DFT results

SnAgNaBr6 (P312) by r2SCAN+rVV10 shifted to the HSE06 gap => theoretical onset above band gap 0.59 eV, onset of direct absorption at 10 per μm 4.14 eV, direct absorption at 589 nm 0.085 per μm, efficiency of an ideal solar cell 0.5 μm thick by direct absorption 9.6 %
CsCuPo (C2/m) by r2SCAN+rVV10 shifted to the HSE06 gap => theoretical onset above band gap 0.14 eV, onset of direct absorption at 10 per μm 2.42 eV, direct absorption at 589 nm 7.8 per μm, efficiency of an ideal solar cell 0.5 μm thick by direct absorption 22.9 %
WRb2Cl2F4 (C2/m) by r2SCAN+U shifted to the HSE06 gap => theoretical onset above band gap 1.43 eV, onset of direct absorption at 10 per μm 6.03 eV, direct absorption at 589 nm 0.00 per μm, efficiency of an ideal solar cell 0.5 μm thick by direct absorption 0.6 %
Na3Y2PuS6 (C2/m) by r2SCAN shifted to the HSE06 gap => theoretical onset above band gap 0.51 eV, onset of direct absorption at 10 per μm 4.29 eV, direct absorption at 589 nm 0.00 per μm, efficiency of an ideal solar cell 0.5 μm thick by direct absorption 3.8 %
In3RbBr4 (Cmmm) by r2SCAN+rVV10 shifted to the HSE06 gap => theoretical onset above band gap 0.06 eV, onset of direct absorption at 10 per μm 3.06 eV, direct absorption at 589 nm 1.0 per μm, efficiency of an ideal solar cell 0.5 μm thick by direct absorption 19.2 %
RbFrTe5 (Cm) by r2SCAN+rVV10 shifted to the HSE06 gap => theoretical onset above band gap 0.26 eV, onset of direct absorption at 10 per μm 1.34 eV, efficiency of an ideal solar cell 0.5 μm thick by direct absorption 24.1 %
In2BaO4 (P2_1/c) by r2SCAN shifted to the HSE06 gap => theoretical onset above band gap 0.45 eV, onset of direct absorption at 10 per μm 4.08 eV, direct absorption at 589 nm 0.00 per μm, efficiency of an ideal solar cell 0.5 μm thick by direct absorption 3.0 %
IrK2H2F8 (P2_1/c) by r2SCAN shifted to the HSE06 gap => theoretical onset above band gap 0.05 eV, onset of direct absorption at 10 per μm 5.68 eV, direct absorption at 589 nm 0.00 per μm, efficiency of an ideal solar cell 0.5 μm thick by direct absorption 3.2 %
SnZrCa2N4 (P2/m) by r2SCAN shifted to the HSE06 gap => theoretical onset above band gap 0.18 eV, onset of direct absorption at 10 per μm 2.88 eV, direct absorption at 589 nm 0.00 per μm, efficiency of an ideal solar cell 0.5 μm thick by direct absorption 14.7 %
PaRb5Se5 (C2/m) by r2SCAN+rVV10 shifted to the HSE06 gap => theoretical onset above band gap 0.02 eV, onset of direct absorption at 10 per μm 2.67 eV, direct absorption at 589 nm 0.00 per μm, efficiency of an ideal solar cell 0.5 μm thick by direct absorption 10.0 %
C12H11N3OS (P-1) by r2SCAN+rVV10 shifted to the HSE06 gap => theoretical onset above band gap 0.21 eV, onset of direct absorption at 10 per μm 3.14 eV, direct absorption at 589 nm 0.00 per μm, efficiency of an ideal solar cell 0.5 μm thick by direct absorption 4.6 %
AuRb2O2 (I4/mmm) by r2SCAN+rVV10 shifted to the HSE06 gap => theoretical onset above band gap 0.06 eV, efficiency of an ideal solar cell 0.5 μm thick by direct absorption 18.1 %